First-principles data

Ca₃AlGe₂ (space group Pnma) by r2SCAN meta-GGA -> unit cell volume (24 atoms) 623.3 Å³
spinel Y₂MgSe₄ by r2SCAN+rVV10 -> unit cell volume 1556 Å³, number of atoms in the cell 56
MnZn3 (space group Pm-3m) by LAK (remark: not the ground state; doubtful) -> unit cell volume (4 atoms) 58.77 Å³, volume per atom 14.69 Å³
cubic ZnTe by optB86b-vdW -> cell volume (8 atoms) 230.2 Å³